Computed values

crystal, symmetry, case, method, remark, result
zinc-blende gallium arsenide, -, O_As-Si_Ga, HSE06, -, pairing energy for Fermi energy at the valence band edge (energy released on pairing) 0.17 eV; pairing energy for Fermi energy at mid-gap (energy released on pairing) 0.31 eV; pairing energy for neutral pair from neutral constituents (energy released on pairing) 1.35 eV
rhombohedral LaAlO3, R-3c, Mg on Al's site next to a vacancy of La, PBE0, -, pairing energy for Mg_Al′ + Vac_La′′ → (Mg_Al–Vac_La)′′′ (energy released on pairing) -0.04 eV; pairing energy for Mg_Al′ + Vac_La′′′ → (Mg_Al–Vac_La)′′′′ (energy released on pairing) -0.36 eV
monoclinic hafnium oxide, P2₁/c, C_O-F_O, HSE06, C_O–F_O(+7) has rearranged away from the named sites; C_O–F_O(+7) may not be converged; the host may rearrange around C_O(+6); C_O(+6) may not be converged, pairing energy for C_O•••••• + F_O• → (C_O–F_O)••••••• (energy released on pairing) -1.20 eV
monoclinic zirconia, P2₁/c, Sr_Zr-Ti_Zr, HSE06, the host may rearrange around Sr_Zr–Ti_Zr(0); the host may rearrange around Sr_Zr(+2); the host may rearrange around Ti_Zr(+2), pairing energy for Fermi level at the host's own trapped hole's level (energy released on pairing) 0.22 eV
diamond cubic silicon, Fd-3m, Ge_Si-In_Si, HSE06, -, pairing energy for Fermi energy at mid-gap (energy released on pairing) 0.03 eV; pairing energy for Fermi energy at the conduction band edge (energy released on pairing) 0.03 eV
low quartz (silica), -, Mg_Si-P_Si, HSE06, -, pairing energy for Mg_Si′ + P_Si• → (Mg_Si–P_Si)× (energy released on pairing) 1.91 eV; pairing energy for Mg_Si′′ + P_Si• → (Mg_Si–P_Si)′ (energy released on pairing) 2.74 eV
A-type lanthanum oxide, -, Sr_La-Y_La, HSE06, the host may rearrange around Sr_La–Y_La(+1), pairing energy for Sr_La× + Y_La• → (Sr_La–Y_La)• (energy released on pairing) 0.22 eV
θ-Al2O3, C2/m, N on O's site next to Si on Al's site, HSE06, -, pairing energy for Fermi energy at the valence band edge (energy released on pairing) -1.49 eV; pairing energy for Fermi energy at mid-gap (energy released on pairing) 1.31 eV; pairing energy for Fermi energy at the conduction band edge (energy released on pairing) 0.54 eV; pairing energy for neutral pair from neutral constituents (energy released on pairing) 4.90 eV
4H-SiC, P63mc, C on Si's site next to interstitial N, HSE06, C_Si–N_i(0) can rearrange into a lower defect; C_Si–N_i can rearrange into a lower defect; N_i can rearrange into a lower defect, pairing energy for C_Si× + Nᵢ× → (C_Si–Nᵢ)× (energy released on pairing) 1.86 eV
ordered Hf₀.₅Zr₀.₅O₂, Pc, "La_Zr-Sr_Hf, alloy in an ordered configuration", HSE06, the host may rearrange around La_Zr–Sr_Hf(+2); the host may rearrange around La_Zr(+2); the host may rearrange around Sr_Hf(+2), pairing energy for Fermi level at the host's own trapped hole's level (energy released on pairing) -0.14 eV
boron nitride, F-43m, O_N-S_N, r2SCAN, -, pairing energy for O_N• + S_N• → (O_N–S_N)•• (energy released on pairing) -0.75 eV; pairing energy for O_N′ + S_N• → (O_N–S_N)× (energy released on pairing) 1.38 eV
hexagonal gallium nitride, -, Mn_Ga-Nᵢ, HSE06, -, pairing energy for Mn_Ga• + Nᵢ• → (Mn_Ga–Nᵢ)•• (energy released on pairing) 0.56 eV; pairing energy for Mn_Ga× + Nᵢ• → (Mn_Ga–Nᵢ)• (energy released on pairing) 1.04 eV; pairing energy for Mn_Ga′ + Nᵢ• → (Mn_Ga–Nᵢ)× (energy released on pairing) 1.66 eV; pairing energy for Mn_Ga′ + Nᵢ× → (Mn_Ga–Nᵢ)′ (energy released on pairing) 1.27 eV
sinoite (disilicon dinitride oxide), -, Vac_N-Hᵢ, HSE06, v_N–H_i can rearrange into a lower defect; v_N(+3) can rearrange into a lower defect; v_N can rearrange into a lower defect, pairing energy for Fermi energy at the valence band edge (energy released on pairing) -0.99 eV
β-silicon nitride, -, Al_Si-Hf_Si, r2SCAN, -, pairing energy for Al_Si× + Hf_Si× → (Al_Si–Hf_Si)× (energy released on pairing) 0.03 eV; pairing energy for Al_Si′ + Hf_Si× → (Al_Si–Hf_Si)′ (energy released on pairing) -0.03 eV
anatase titanium dioxide, -, Vac_Ti-Hᵢ, HSE06, -, pairing energy for Fermi energy at the conduction band edge (energy released on pairing) 1.13 eV
zinc-blende indium phosphide, F-43m, C_P-Mg_In, HSE06, -, pairing energy for Fermi energy at mid-gap (energy released on pairing) -0.41 eV; pairing energy for Fermi energy at the conduction band edge (energy released on pairing) -0.41 eV; pairing energy for neutral pair from neutral constituents (energy released on pairing) 0.03 eV